Computed values

Task: estimate the r²SCAN result for BaIr2Si2 (space group I4/mmm).
Answer: M_tot per f.u. 0.00 Bohr magnetons

Q: What does BLYP give for Mo1 Nb1 O4 (space group I-4m2) (remark: another spin order may be lower)?
A: The M_tot per f.u. is 2.62 Bohr magnetons.

Task: estimate the r²SCAN result for Be2 C1 N2 O1 (space group Pmn21).
Answer: M_tot per f.u. 0.00 Bohr magnetons

Q: What does PBE+U give for Ba2MnNbO6 (space group I4/mmm)?
A: The M_tot per f.u. is 0.00 Bohr magnetons.

Q: What does r²SCAN give for Ba3 La4 O9 (space group Cc)?
A: The M_tot per f.u. is 0.00 Bohr magnetons.

Task: estimate the r²SCAN+rVV10 result for Ag1 As2 Cs2 In1 (space group Pmma).
Answer: M_tot per f.u. 0.00 Bohr magnetons

Q: What does r²SCAN give for strontium dioxide (space group Pna21)?
A: The M_tot per f.u. is 0.00 Bohr magnetons.

Task: estimate the GGA-PBE result for N5 V3 Zr2 (space group R-3m).
Answer: M_tot per f.u. 0.18 Bohr magnetons

Q: What does r²SCAN give for As2 Ca1 Pt2 Zr1 (space group P63/mmc)?
A: The M_tot per f.u. is 0.00 Bohr magnetons.

Task: estimate the GGA-PBEsol result for boric oxide (space group P32).
Answer: M_tot per f.u. 0.00 Bohr magnetons

Task: estimate the HISS result for Cr1 N5 Nb3 V1 (space group R3m) (remark: another spin order may be lower).
Answer: M_tot per f.u. 4.41 Bohr magnetons

Task: estimate the r²SCAN+U result for Cu1 Mg32 O40 V7 (space group P4/m) (remark: the magnetic order is undecided).
Answer: M_tot per f.u. 2.00 Bohr magnetons

Task: estimate the LDA result for CrSI (space group Pmmn).
Answer: M_tot per f.u. 3.0 Bohr magnetons

Q: What does AM05 give for Br1 Fe2 P1 (space group R-3m) (remark: another spin order may be lower)?
A: The M_tot per f.u. is 1.98 Bohr magnetons.

Task: estimate the r²SCAN result for Sr2Hf7O16 (space group R-3).
Answer: M_tot per f.u. 0.00 Bohr magnetons

Q: What does HSE06 give for Al2 Sr1 Te4 (space group I422)?
A: The M_tot per f.u. is 0.00 Bohr magnetons.

Q: What does AM05 give for spinel cadmium selenochromite (space group Fd-3m)?
A: The M_tot per f.u. is 6.00 Bohr magnetons.

Q: What does r²SCAN+rVV10 give for Mn2 Ta1 Te6 (space group C2/m)?
A: The M_tot per f.u. is 7.10 Bohr magnetons.

Task: estimate the r²SCAN result for Cu1 Li1 P1 (space group P4/nmm).
Answer: M_tot per f.u. 0.00 Bohr magnetons

Task: estimate the r²SCAN+rVV10 result for Al3 Co1 Ir2 (space group P4/mmm).
Answer: M_tot per f.u. 0.42 Bohr magnetons

Q: What does r²SCAN give for La5 Ni1 Pb3 (space group P63/mcm)?
A: The M_tot per f.u. is 0.76 Bohr magnetons.

Q: What does r²SCANh give for Mo4 O11 Tm4 (space group Pbam) (remark: 4f moments left out)?
A: The M_tot per f.u. is 0.00 Bohr magnetons.

Task: estimate the r²SCAN result for Fe2Pt (space group I4/mmm).
Answer: M_tot per f.u. 6.43 Bohr magnetons

Q: What does r²SCAN+rVV10 give for Cs2 Na2 Se4 Si1 (space group Ibam)?
A: The M_tot per f.u. is 0.00 Bohr magnetons.

Task: estimate the rVV10 result for Fe1 Nb2 Te6 (space group C2/m) (remark: another spin order may be lower).
Answer: M_tot per f.u. 2.38 Bohr magnetons

Q: What does r²SCAN+D3 give for titanium(IV) oxysulfate (space group Cmcm)?
A: The M_tot per f.u. is 0.00 Bohr magnetons.

Task: estimate the r²SCAN+D4 result for NbSe2Cl2 (space group C2/m).
Answer: M_tot per f.u. 0.00 Bohr magnetons

Q: What does r²SCAN+rVV10 give for Ca1 O4 Si1 Tl2 (space group C2221)?
A: The M_tot per f.u. is 0.00 Bohr magnetons.

Task: estimate the r²SCAN+U result for Cs3UCl8 (space group P63mc).
Answer: M_tot per f.u. 1.00 Bohr magnetons

Task: estimate the PBE+U result for F6 K2 Ni1 Zn1 (space group P4/mmm).
Answer: M_tot per f.u. 0.00 Bohr magnetons

Task: estimate the GGA-PBEsol result for O5 Pr2 S2 Ti2 (space group I4/mmm) (remark: other calculations of this phase find no net moment).
Answer: M_tot per f.u. 3.92 Bohr magnetons

Task: estimate the HSE06 result for RhPd4Ni4 (space group I4/mmm).
Answer: M_tot per f.u. 6.04 Bohr magnetons